DFT results

ZrSnO4 (I41/a), holes | HSE06 + SOC | Seebeck coefficient at 600 K and a carrier concentration of 1e+18 cm⁻³: 850 μV K⁻¹ | Seebeck coefficient at 600 K and a carrier concentration of 1e+20 cm⁻³: 455 μV K⁻¹ | Seebeck coefficient at 600 K and a carrier concentration of 1e+21 cm⁻³: 268 μV K⁻¹
SiP (R-3m), holes | HSE06 + SOC | Seebeck coefficient at 600 K and a carrier concentration of 1e+18 cm⁻³: 525 μV K⁻¹ | Seebeck coefficient at 600 K and a carrier concentration of 1e+19 cm⁻³: 328 μV K⁻¹ | Seebeck coefficient at 600 K and a carrier concentration of 1e+20 cm⁻³: 144 μV K⁻¹
YAg₃P₂S₈ (C2/c, #15), electrons as charge carriers | HSE06 + SOC | Seebeck coefficient at 600 K and a carrier concentration of 1e+18 cm⁻³: -654 μV K⁻¹ | Seebeck coefficient at 600 K and a carrier concentration of 1e+19 cm⁻³: -456 μV K⁻¹ | Seebeck coefficient at 600 K and a carrier concentration of 1e+20 cm⁻³: -264 μV K⁻¹ | Seebeck coefficient at 600 K and a carrier concentration of 1e+21 cm⁻³: -92 μV K⁻¹
NdZnSbO (P4/nmm, #129), electrons as charge carriers | HSE06 hybrid DFT | Seebeck coefficient at 600 K and a carrier concentration of 1e+18 cm⁻³: -439 μV K⁻¹ | Seebeck coefficient at 600 K and a carrier concentration of 1e+19 cm⁻³: -250 μV K⁻¹ | Seebeck coefficient at 600 K and a carrier concentration of 1e+20 cm⁻³: -110 μV K⁻¹ | Seebeck coefficient at 600 K and a carrier concentration of 1e+21 cm⁻³: -79 μV K⁻¹
BaSrGeO4 (P212121), electrons | HSE06 + SOC | Seebeck coefficient at 600 K and a carrier concentration of 1e+18 cm⁻³: -464 μV K⁻¹ | Seebeck coefficient at 600 K and a carrier concentration of 1e+19 cm⁻³: -269 μV K⁻¹ | Seebeck coefficient at 600 K and a carrier concentration of 1e+20 cm⁻³: -103 μV K⁻¹
ScZn₃P₃ (P6₃/mmc, #194), electrons as charge carriers | r2SCAN + SOC (remark: The undoped crystal's own electrons and holes change the coefficient by 10 μV/K or more up to 10¹⁸ per cm³ at 300 K, up to 10¹⁹ at 600 K and up to 10²⁰ at 900 K, and the second set's often at heavier doping and lower temperature too. Those values, of which some even have their sign reversed, hang on the gap, and on giving electrons and holes the same relaxation time. r2SCAN usually makes a gap too narrow) | Seebeck coefficient at 600 K and a carrier concentration of 1e+19 cm⁻³: -246 μV K⁻¹ | Seebeck coefficient at 600 K and a carrier concentration of 1e+20 cm⁻³: -309 μV K⁻¹ | Seebeck coefficient at 600 K and a carrier concentration of 1e+21 cm⁻³: -119 μV K⁻¹
KOH (P21/c), electrons | HSE06 + SOC | Seebeck coefficient at 600 K and a carrier concentration of 1e+18 cm⁻³: -484 μV K⁻¹ | Seebeck coefficient at 600 K and a carrier concentration of 1e+19 cm⁻³: -288 μV K⁻¹ | Seebeck coefficient at 600 K and a carrier concentration of 1e+20 cm⁻³: -116 μV K⁻¹
K₂Na₄Be₂O₅ (P4₂/mnm, #136), positive charge carriers (holes) | r2SCAN + SOC (remark: The holes are so heavy that they may hop rather than move in bands, which the calculation assumes) | Seebeck coefficient at 600 K and a carrier concentration of 1e+18 cm⁻³: 817 μV K⁻¹ | Seebeck coefficient at 600 K and a carrier concentration of 1e+19 cm⁻³: 619 μV K⁻¹ | Seebeck coefficient at 600 K and a carrier concentration of 1e+20 cm⁻³: 420 μV K⁻¹ | Seebeck coefficient at 600 K and a carrier concentration of 1e+21 cm⁻³: 216 μV K⁻¹
ZnH₂Se₂O₈ (P2₁/c, #14), electrons as charge carriers | HSE06 + SOC | Seebeck coefficient at 600 K and a carrier concentration of 1e+18 cm⁻³: -500 μV K⁻¹ | Seebeck coefficient at 600 K and a carrier concentration of 1e+19 cm⁻³: -304 μV K⁻¹ | Seebeck coefficient at 600 K and a carrier concentration of 1e+20 cm⁻³: -128 μV K⁻¹
GeS (P4/nmm), electrons | r2SCAN + SOC (remark: The undoped crystal's own electrons and holes change the coefficient by 10 μV/K or more up to 10¹⁹ per cm³ at 900 K, and the second set's often at heavier doping and lower temperature too. Those values hang on the gap, and on giving electrons and holes the same relaxation time. r2SCAN usually makes a gap too narrow. HSE06 gives these bands a gap of 1.13 eV) | Seebeck coefficient at 600 K and a carrier concentration of 1e+18 cm⁻³: -680 μV K⁻¹ | Seebeck coefficient at 600 K and a carrier concentration of 1e+19 cm⁻³: -484 μV K⁻¹ | Seebeck coefficient at 600 K and a carrier concentration of 1e+20 cm⁻³: -299 μV K⁻¹ | Seebeck coefficient at 600 K and a carrier concentration of 1e+21 cm⁻³: -136 μV K⁻¹
SrCaS₆ (C2, #5), electrons as charge carriers | r2SCAN + SOC | Seebeck coefficient at 600 K and a carrier concentration of 1e+18 cm⁻³: -654 μV K⁻¹ | Seebeck coefficient at 600 K and a carrier concentration of 1e+19 cm⁻³: -457 μV K⁻¹ | Seebeck coefficient at 600 K and a carrier concentration of 1e+20 cm⁻³: -273 μV K⁻¹ | Seebeck coefficient at 600 K and a carrier concentration of 1e+21 cm⁻³: -130 μV K⁻¹
WCoB (Pnma), holes | r2SCAN + SOC (remark: The undoped crystal's own electrons and holes change the coefficient by 10 μV/K or more up to 10²¹ per cm³ at 300 K, up to 10²¹ at 600 K and up to 10²¹ at 900 K, and the second set's often at heavier doping and lower temperature too. Those values, of which some even have their sign reversed, hang on the overlap, and on giving electrons and holes the same relaxation time. r2SCAN can close a real gap. HSE06 gives these bands no gap) | Seebeck coefficient at 600 K and a carrier concentration of 1e+18 cm⁻³: -10 μV K⁻¹ | Seebeck coefficient at 600 K and a carrier concentration of 1e+19 cm⁻³: -10 μV K⁻¹ | Seebeck coefficient at 600 K and a carrier concentration of 1e+20 cm⁻³: -9 μV K⁻¹ | Seebeck coefficient at 600 K and a carrier concentration of 1e+21 cm⁻³: 0 μV K⁻¹